First-principles data

Compound  Space group  Case  Method  Result  observed
FeCl₄  Cmmm  -  r2SCAN+rVV10  ρ_calc 2.87 g/cm³; signed distance to the hull of all other phases (positive above) 139 meV atom⁻¹; atomisation energy per atom 2.86 eV atom⁻¹  -
CuZn(CN)3  Ima2  -  r²SCAN  ρ_calc 1.83 g/cm³; signed distance to the hull of all other phases (positive above) 322 meV atom⁻¹; atomisation energy per atom 5.08 eV atom⁻¹  -
MnGeTe₂  R3̄m  -  r2SCAN+rVV10  ρ_calc 6.27 g/cm³; atomisation energy per atom 3.39 eV atom⁻¹  -
Y3SnB  Pm-3m  -  r2SCAN+rVV10  ρ_calc 5.25 g/cm³; signed distance to the hull of all other phases (positive above) 62 meV atom⁻¹; atomisation energy per atom 5.17 eV atom⁻¹; density of states at the Fermi level 0.26 per eV per atom  -
CrSiTe₃  R3̄  -  r2SCAN+rVV10  ρ_calc 5.50 g/cm³; signed distance to the hull of all other phases (positive above) -62 meV atom⁻¹; atomisation energy per atom 3.54 eV atom⁻¹  density = 5.621 g/cm³ (hexagonal, calculated from X-ray cell)
Nb5Pt3  Fmmm  -  r²SCAN  ρ_calc 12.90 g/cm³; atomisation energy per atom 6.67 eV atom⁻¹; density of states at the Fermi level 0.917 per eV per atom  -
Rb₄OCN₂  C2/m  -  r2SCAN+rVV10  ρ_calc 3.31 g/cm³; signed distance to the hull of all other phases (positive above) 53 meV atom⁻¹; atomisation energy per atom 3.68 eV atom⁻¹  -
CuCa₂  Pnma  -  r²SCAN  ρ_calc 2.60 g/cm³; signed distance to the hull of all other phases (positive above) -6 meV atom⁻¹; atomisation energy per atom 2.77 eV atom⁻¹; density of states at the Fermi level 0.68 per eV per atom  -
LiBe₂BO₃F₂  Cc  -  r²SCAN  ρ_calc 2.43 g/cm³; atomisation energy per atom 5.84 eV atom⁻¹  -
VTiLa₂O₆  P2₁/c  -  r²SCAN  ρ_calc 6.39 g/cm³; atomisation energy per atom 6.88 eV atom⁻¹  -
AgLi  P6̄m2  -  GGA-PBEsol  ρ_calc 6.045 g/cm³; average nearest-neighbor distance ⟨d_NN⟩ 2.760 angstrom; cell parameter a 2.874 angstrom; cell parameter along the c axis 4.410 angstrom; mean bond length between the Ag site and its 12 nearest neighbours 2.817 angstrom  AgLi (CsCl type, Pm-3m): density = 5.99 g/cm³
Cu₂B₂S₃  C2/m  -  GGA-PBE  ρ_calc 3.76 g/cm³; atomisation energy per atom 4.37 eV atom⁻¹  -
PtHfNa₂Sb₂  P4̄m2  -  r2SCAN+rVV10  ρ_calc 7.65 g/cm³; atomisation energy per atom 4.07 eV atom⁻¹; density of states at the Fermi level 0.03 per eV per atom  -
ScCuTe₂  C2/m  -  r²SCAN  ρ_calc 5.91 g/cm³; signed distance to the hull of all other phases (positive above) 9 meV atom⁻¹; atomisation energy per atom 4.03 eV atom⁻¹  -
InBaNaP₂  P2₁/c  -  GGA-PBE  ρ_calc 4.07 g/cm³; signed distance to the hull of all other phases (positive above) -32 meV atom⁻¹; atomisation energy per atom 3.14 eV atom⁻¹  -
Rh₂CoSe₄  C2/m  -  r²SCAN  ρ_calc 7.41 g/cm³; atomisation energy per atom 4.11 eV atom⁻¹  -
CaI₂  Pnnm  -  r2SCAN+rVV10  ρ_calc 4.02 g/cm³; signed distance to the hull of all other phases (positive above) 34 meV atom⁻¹; atomisation energy per atom 3.52 eV atom⁻¹  CaI2 (P-3m1): density = 3.956 g/cm³, cohesive energy = 3.18 eV per atom (heats of formation)
Ti₅Te₄  I4/m  -  r²SCAN  ρ_calc 6.38 g/cm³; density of states at the Fermi level 0.66 per eV per atom  -
TlSbO3  R-3  -  optB86b-vdW  ρ_calc 6.97 g/cm³; signed distance to the hull of all other phases (positive above) -83 meV atom⁻¹  -
CsInSnS4  P-1  -  GGA-PBE  ρ_calc 3.86 g/cm³; atomisation energy per atom 3.38 eV atom⁻¹  CsInSnS4 (α, orthorhombic): density = 3.848 g/cm³ (calculated from X-ray cell)
Al₂BeTe₄  I4̄  -  r2SCAN+rVV10  ρ_calc 4.74 g/cm³; signed distance to the hull of all other phases (positive above) -5 meV atom⁻¹; atomisation energy per atom 3.57 eV atom⁻¹  -
SbOCl  Pnma  -  r2SCAN+D4  ρ_calc 3.93 g/cm³; signed distance to the hull of all other phases (positive above) 34 meV atom⁻¹  SbOCl (P21/c): density = 4.31 g/cm³ (directly measured density)
Ca3Y5As4  R-3m  no spin  r²SCAN  ρ_calc 3.83 g/cm³; atomisation energy per atom 4.36 eV atom⁻¹; density of states at the Fermi level 0.665 per eV per atom  -
ordered Ta₀.₅Nb₀.₅C  R3̄m  -  r²SCAN  ρ_calc 11.06 g/cm³; signed distance to the hull of all other phases (positive above) -4 meV atom⁻¹; atomisation energy per atom 8.07 eV atom⁻¹; density of states at the Fermi level 0.33 per eV per atom  -
Fe₂Ba₂OSe₂F₂  I4/mmm  -  r²SCAN  ρ_calc 5.78 g/cm³  -
Fe₂Rb₅O₃Br₅  R3̄m  -  r2SCAN+rVV10  ρ_calc 3.61 g/cm³; signed distance to the hull of all other phases (positive above) 131 meV atom⁻¹; atomisation energy per atom 3.77 eV atom⁻¹  -
SnZr₃  Cmcm  -  r²SCAN  ρ_calc 7.29 g/cm³; atomisation energy per atom 5.48 eV atom⁻¹; density of states at the Fermi level 0.69 per eV per atom  -
Pt2InAs  P-6m2  -  GGA-PBEsol  ρ_calc 12.88 g/cm³; density of states at the Fermi level 0.39 per eV per atom  -
TlMn3O6  C2/m  -  r2SCAN+rVV10  ρ_calc 6.20 g/cm³; signed distance to the hull of all other phases (positive above) 209 meV atom⁻¹; atomisation energy per atom 4.70 eV atom⁻¹  -
Li5Pd6In5  P-1  -  r2SCAN+rVV10  ρ_calc 8.00 g/cm³; atomisation energy per atom 3.52 eV atom⁻¹; density of states at the Fermi level 0.307 per eV per atom  -
P₄S₅I₂  P1  -  r²SCAN  ρ_calc 2.41 g/cm³; signed distance to the hull of all other phases (positive above) 86 meV atom⁻¹; atomisation energy per atom 2.91 eV atom⁻¹  -
TaNb2Os4Ir  Amm2  -  r²SCAN  ρ_calc 17.61 g/cm³; atomisation energy per atom 7.85 eV atom⁻¹; density of states at the Fermi level 0.379 per eV per atom  -